According to r2SCAN, CeCuS2 [P21/c] has a pressure coefficient of the band gap dE_g/dP of -24.0 meV/GPa, a calculated band gap volume deformation potential of 1.74 eV, a calculated direct band gap deformation potential ∂E_g,dir/∂ln V of 0.85 eV, a logarithmic derivative of the magnetic moment with respect to volume of 0.15 and a bulk modulus −V(∂P/∂V) of 72.7 GPa. According to r2SCAN, Cs1 H1 O4 Se1 [P2_1/c] has a pressure coefficient of the band gap dE_g/dP of 71.7 meV/GPa, a calculated band gap volume deformation potential of -1.11 eV, a calculated direct band gap deformation potential ∂E_g,dir/∂ln V of -1.14 eV and a bulk modulus −V(∂P/∂V) of 15.5 GPa. At the r2SCAN level, Ca3Al2O6 [I4/mmm] shows a pressure coefficient of the band gap dE_g/dP of 30.8 meV/GPa, a calculated band gap volume deformation potential of -4.60 eV, a calculated direct band gap deformation potential ∂E_g,dir/∂ln V of -0.38 eV and a bulk modulus −V(∂P/∂V) of 149 GPa. At the r²SCAN+rVV10 level, Rb2Mn2C12O12·2H2O [P2_1/c] shows a pressure coefficient of the band gap dE_g/dP of -132 meV/GPa, a calculated band gap volume deformation potential of 5.40 eV, a logarithmic derivative of the magnetic moment with respect to volume of 0.03 and a bulk modulus −V(∂P/∂V) of 41.0 GPa. At the r2SCAN level, As3 Be2 Ge2 P1 [C2] shows a pressure coefficient of the band gap dE_g/dP of -18.3 meV/GPa, a calculated band gap volume deformation potential of 1.47 eV, a calculated direct band gap deformation potential ∂E_g,dir/∂ln V of 1.84 eV and a bulk modulus −V(∂P/∂V) of 80.3 GPa. According to r²SCAN+rVV10, Au1 P1 Se3 Sn1 [P-1] has a pressure coefficient of the band gap dE_g/dP of -182 meV/GPa, a calculated band gap volume deformation potential of 3.16 eV, a calculated direct band gap deformation potential ∂E_g,dir/∂ln V of 2.07 eV and a bulk modulus −V(∂P/∂V) of 17.4 GPa. According to r²SCAN+rVV10, Br2 Nb1 O1 [C2] has a pressure coefficient of the band gap dE_g/dP of -27.0 meV/GPa, a calculated band gap volume deformation potential of 0.65 eV, a calculated direct band gap deformation potential ∂E_g,dir/∂ln V of 1.01 eV and a bulk modulus −V(∂P/∂V) of 24.2 GPa. At the r²SCAN+rVV10 level, Ag1 La1 Te2 [P2/m] shows a pressure coefficient of the band gap dE_g/dP of -94.2 meV/GPa, a calculated band gap volume deformation potential of 3.60 eV, a calculated direct band gap deformation potential ∂E_g,dir/∂ln V of 3.98 eV and a bulk modulus −V(∂P/∂V) of 38.2 GPa. According to r2SCAN, ZnTaO3 [P-1] has a pressure coefficient of the band gap dE_g/dP of -22.9 meV/GPa, a calculated band gap volume deformation potential of 3.62 eV, a calculated direct band gap deformation potential ∂E_g,dir/∂ln V of -1.49 eV and a bulk modulus −V(∂P/∂V) of 158 GPa. At the r2SCAN level, NaRhSe2 [P-3m1] shows a pressure coefficient of the band gap dE_g/dP of 10.1 meV/GPa, a calculated band gap volume deformation potential of -0.60 eV, a calculated direct band gap deformation potential ∂E_g,dir/∂ln V of -0.38 eV and a bulk modulus −V(∂P/∂V) of 59.5 GPa. According to r2SCAN, PrScO3 [Pnma] (remark: 4f levels left out) has a pressure coefficient of the band gap dE_g/dP of 12.8 meV/GPa, a calculated band gap volume deformation potential of -2.19 eV, a calculated direct band gap deformation potential ∂E_g,dir/∂ln V of -2.19 eV and a bulk modulus −V(∂P/∂V) of 172 GPa. At the r²SCAN+rVV10 level, ZrMo2O8 [P-3m1] shows a pressure coefficient of the band gap dE_g/dP of -9.7 meV/GPa, a calculated band gap volume deformation potential of 0.05 eV, a calculated direct band gap deformation potential ∂E_g,dir/∂ln V of 0.22 eV and a bulk modulus −V(∂P/∂V) of 5.3 GPa. When ZrMo2O8 (ε) is measured, the bulk modulus is 74 GPa. At the r2SCAN level, perovskite LaTmO3 (remark: 4f levels left out) shows a pressure coefficient of the band gap dE_g/dP of 10.9 meV/GPa, a calculated band gap volume deformation potential of -1.70 eV, a calculated direct band gap deformation potential ∂E_g,dir/∂ln V of -1.90 eV and a bulk modulus −V(∂P/∂V) of 155 GPa. At the r2SCAN level, F6 Ho1 Na1 Rb2 [I4/m] (remark: 4f levels left out) shows a pressure coefficient of the band gap dE_g/dP of 125 meV/GPa, a calculated band gap volume deformation potential of -5.16 eV, a calculated direct band gap deformation potential ∂E_g,dir/∂ln V of -5.26 eV and a bulk modulus −V(∂P/∂V) of 41.3 GPa. According to r²SCAN+U, Ba1 Mn1 O8 Se2 [R-3] has a pressure coefficient of the band gap dE_g/dP of -27.4 meV/GPa, a calculated band gap volume deformation potential of 1.36 eV, a calculated direct band gap deformation potential ∂E_g,dir/∂ln V of 1.13 eV, a logarithmic derivative of the magnetic moment with respect to volume of 0.00 and a bulk modulus −V(∂P/∂V) of 49.6 GPa. According to r²SCAN+rVV10, Cd1 Mg1 Te2 [Amm2] has a pressure coefficient of the band gap dE_g/dP of 54.6 meV/GPa, a calculated band gap volume deformation potential of -1.24 eV, a calculated direct band gap deformation potential ∂E_g,dir/∂ln V of -1.24 eV and a bulk modulus −V(∂P/∂V) of 22.6 GPa. According to r²SCAN+rVV10, Br2 Zr1 [P-1] has a pressure coefficient of the band gap dE_g/dP of -42.4 meV/GPa, a calculated band gap volume deformation potential of 1.12 eV, a calculated direct band gap deformation potential ∂E_g,dir/∂ln V of 0.97 eV, a logarithmic derivative of the magnetic moment with respect to volume of 0.94 and a bulk modulus −V(∂P/∂V) of 26.5 GPa. According to r²SCAN+rVV10, Cl5 Nb1 Rb2 S1 [I4mm] has a pressure coefficient of the band gap dE_g/dP of -65.0 meV/GPa, a calculated band gap volume deformation potential of 1.22 eV, a calculated direct band gap deformation potential ∂E_g,dir/∂ln V of 1.29 eV and a bulk modulus −V(∂P/∂V) of 18.7 GPa. According to r2SCAN, SnB4O7 [Pmn21] has a pressure coefficient of the band gap dE_g/dP of 0.8 meV/GPa, a calculated band gap volume deformation potential of -0.12 eV, a calculated direct band gap deformation potential ∂E_g,dir/∂ln V of -1.32 eV and a bulk modulus −V(∂P/∂V) of 146 GPa. According to r2SCAN, avogadrite (KBF4) [Pnma] has a pressure coefficient of the band gap dE_g/dP of 219 meV/GPa, a calculated band gap volume deformation potential of -5.19 eV, a calculated direct band gap deformation potential ∂E_g,dir/∂ln V of -5.21 eV and a bulk modulus −V(∂P/∂V) of 23.7 GPa. According to r2SCAN, Ag1 Cu1 O4 P1 [I-4] has a pressure coefficient of the band gap dE_g/dP of 15.9 meV/GPa, a calculated band gap volume deformation potential of -0.83 eV, a calculated direct band gap deformation potential ∂E_g,dir/∂ln V of -1.03 eV, a logarithmic derivative of the magnetic moment with respect to volume of 0.09 and a bulk modulus −V(∂P/∂V) of 52.3 GPa. According to r2SCAN, Ba1 H6 Na1 Rh1 [F-43m] has a pressure coefficient of the band gap dE_g/dP of -1.7 meV/GPa, a calculated band gap volume deformation potential of 0.06 eV, a calculated direct band gap deformation potential ∂E_g,dir/∂ln V of -0.16 eV and a bulk modulus −V(∂P/∂V) of 34.8 GPa. At the r²SCAN+U level, Mg2 Ni3 O8 [C2/m] shows a pressure coefficient of the band gap dE_g/dP of 0.4 meV/GPa, a calculated band gap volume deformation potential of -0.06 eV, a calculated direct band gap deformation potential ∂E_g,dir/∂ln V of -0.05 eV and a bulk modulus −V(∂P/∂V) of 156 GPa. According to r²SCAN+rVV10, (H3O)2SiF6·2H2O [P2_1/c] has a pressure coefficient of the band gap dE_g/dP of 69.0 meV/GPa, a calculated band gap volume deformation potential of -1.17 eV, a calculated direct band gap deformation potential ∂E_g,dir/∂ln V of -1.14 eV and a bulk modulus −V(∂P/∂V) of 16.9 GPa.